DFT results

We ran DFT (PBEsol) on V<sub>2</sub>NbTiN<sub>4</sub> (P3m1) and found that its conventional cell volume (8 atoms) is 86.12 Å³ and its volume per atom is 10.77 Å³.

We ran r2SCAN+rVV10 on K2LiInBr6 (P21/c) and found that its conventional cell volume is 581.2 Å³ and its number of formula units Z is 2.